Computed values

| crystal | method | remark | result |
|---|---|---|---|
| orthorhombic BaTiO3(010) on a cubic InSb(110) substrate | r²SCAN+rVV10 | - | work of separation 0.59 J/m^2; shortest distance across the interface 2.13 angstrom; interfacial dipole energy -0.68 eV |
| tetragonal Sn(101) on an α-B6O(10-11) substrate | r²SCAN+rVV10 | this method failed a lab check: work of separation | work of separation 2.33 J/m^2 |
| R-3m KPrO2(10-14) on P213 FeSi(110) | r²SCAN+rVV10 | - | work of separation 1.04 J/m^2; shortest distance across the interface 1.66 angstrom; interfacial dipole energy -2.79 eV |
| hexagonal BeO(10-10) on a cubic PbSe(100) substrate | r²SCAN+rVV10 | - | work of separation 0.81 J/m^2; shortest distance across the interface 2.50 angstrom; interfacial dipole energy 0.24 eV |
| Fe(110) on BaWO4(001) | r²SCAN+rVV10 | this method failed a lab check: a work of adhesion's change between two substrates | work of separation 1.08 J/m^2; work of adhesion (lesser of the work of separation and twice the metal surface energy) 1.08 J/m^2; contact angle θ 128 deg |
| hexagonal Dy(0001) on a rhombohedral Ga2O3(0001) substrate | r²SCAN+rVV10 | this method failed a lab check: work of separation | work of separation 3.04 J/m^2 |
| tetragonal LaOCl(001) on a hexagonal WSe2(0001) substrate | r²SCAN+rVV10 | - | work of separation 0.250 J/m^2; shortest distance across the interface 3.48 angstrom; interfacial dipole energy -0.0208 eV |
| trigonal CaZn2As2(0001) on a cubic MgS(100) substrate | r²SCAN+rVV10 | - | work of separation 0.657 J/m^2; shortest distance across the interface 2.48 angstrom; interfacial dipole energy 0.900 eV |
| I4/mmm WSi2(110) on P-6m2 WN(0001), fit 3 | r²SCAN+rVV10 | - | work of separation 5.50 J/m^2; shortest distance across the interface 2.46 angstrom; work function of WSi2 minus that of WN -0.939 eV |
| cubic ScB12(110) on a cubic LuNiSb(110) substrate | r²SCAN+rVV10 | this method failed a lab check: work of separation | work of separation 2.71 J/m^2 |
| tetragonal PbTiO3(100) on a cubic TiPtGe(110) substrate | r²SCAN+rVV10 | - | work of separation 1.70 J/m^2; shortest distance across the interface 2.00 angstrom; interfacial dipole energy -0.98 eV |
| Fm-3m PrH2(110) on R-3c GaBO3(10-14) | r²SCAN+rVV10 | this method failed a lab check: work of separation | work of separation 1.34 J/m^2 |